HfPt (#11) | GGA-PBEsol (remark: doubtful: it relaxed to a cell whose proportions differ from the given one's by over 8%) | unit cell volume (Z = 2): 73.26 Å³
CsTaSe3 (Pna21) | r2SCAN+rVV10 | unit cell volume (20 atoms): 603.8 Å³
P2Se5 (P21/c) | r²SCAN | unit cell volume: 814.8 Å³ | number of atoms in the cell: 28 | volume per atom: 29.10 Å³
Sr$_3$MoO$_6$ (#14) | r²SCAN | unit cell volume: 295.5 Å³ | number of formula units Z: 2
KInTe2 (I4/mcm) | MACE-MPA-0 (machine-learned potential) | unit cell volume: 593.9 Å³ | number of formula units Z: 4
ZrTaFe$_2$Ir$_2$Ga$_2$ (#115) | GGA-PBEsol | unit cell volume: 114.5 Å³ | number of atoms in the cell: 8 | volume per atom: 14.31 Å³
Zr$_2$CO (#166) | r²SCAN | unit cell volume (hexagonal axes): 151.9 Å³ | number of formula units Z: 3 | volume per atom: 12.66 Å³
CdZnS2 (P3m1) | AM05 | unit cell volume: 89.49 Å³ | number of formula units Z: 1
HfTa$_3$Nb$_4$ (#123) | PET-OMat-S (machine-learned potential) | unit cell volume (Z = 1): 149.5 Å³
CdMgSe$_2$ (#36) | r²SCAN | unit cell volume: 411.2 Å³ | number of formula units Z: 4
AlBN$_2$ (#156) | GGA-PBEsol | unit cell volume (4 atoms): 32.87 Å³
AlAs | LDA | unit cell volume (Z = 4): 179.0 Å³
B2 TiPt | PET-OMat-S (machine-learned potential) | unit cell volume: 32.05 Å³ | number of formula units Z: 1 | volume per atom: 16.02 Å³
SnSi4GeC4 (Cm) | HISS | unit cell volume (20 atoms): 256.7 Å³
delta-HfN | GGA-PBEsol | unit cell volume: 90.54 Å³ | number of atoms in the cell: 8
GeSiAs$_2$ (#8) | r²SCAN | unit cell volume: 2348 Å³ | number of formula units Z: 14
CdAtIO6 (P212121) | r2SCAN+D4 | unit cell volume (Z = 4): 551.5 Å³
Sn7Ge (P-43m) | PET-OMAD-S (machine-learned potential) | unit cell volume: 265.5 Å³ | number of formula units Z: 1
Sc$_3$InGa$_2$N$_6$ (#5) | PET-OMAD-S (machine-learned potential) | unit cell volume: 260.6 Å³ | number of atoms in the cell: 24 | volume per atom: 10.86 Å³
SrPd6Al12 (R-3m) | r²SCAN | unit cell volume (hexagonal axes, 57 atoms): 978.7 Å³ | volume per atom: 17.17 Å³
RbAgSiF$_6$ (#149) | PBEsol+D3(BJ) | unit cell volume: 149.7 Å³ | number of formula units Z: 1
Ti (#229) | SevenNet-0 (machine-learned potential) | unit cell volume (2 atoms): 34.39 Å³
Ni7Al2Sn2 (P-6m2) | MACE-MPA-0 (machine-learned potential) | unit cell volume: 149.9 Å³ | number of formula units Z: 1
Ti$_2$MnNi$_2$Al$_5$ (#127) | r²SCAN | unit cell volume: 287.0 Å³ | number of formula units Z: 2
TaCoIrAl$_5$ (#25) | GGA-PBEsol | unit cell volume (8 atoms): 113.5 Å³
LiTiPtIn (#216) | MACE-MPA-0 (machine-learned potential) | unit cell volume (Z = 4): 257.7 Å³
Ni2GaAlSi (P3m1) | r²SCAN | unit cell volume: 64.55 Å³ | number of atoms in the cell: 5 | volume per atom: 12.91 Å³
Ba$_2$HfSe$_4$ (#139) | r2SCAN+rVV10 | unit cell volume (14 atoms): 430.9 Å³
Rb$_2$CaBr$_2$I$_2$ (#139) | HSE | unit cell volume (14 atoms): 604.0 Å³ | volume per atom: 43.14 Å³
NaMg$_3$Si$_4$O$_{11}$F (#5) | r²SCAN | unit cell volume: 894.4 Å³ | number of atoms in the cell: 80 | volume per atom: 11.18 Å³
YB$_3$O$_6$ (#72) | r²SCAN | unit cell volume: 391.6 Å³ | number of formula units Z: 4
Ba2FeTaO6 (P4/mmm) | GGA-PBEsol | unit cell volume (Z = 1): 132.2 Å³